Mg<sub>2</sub>ThSi<sub>2</sub> (No. 123) was studied in r2SCAN, where its cell volume (5 atoms) equals 103.5 Å³ and its volume per atom equals 20.69 Å³.
ordered BeS<sub>0.5</sub>Se<sub>0.5</sub> (No. 122) was studied in HSE06, where its cell volume (16 atoms) equals 249.3 Å³.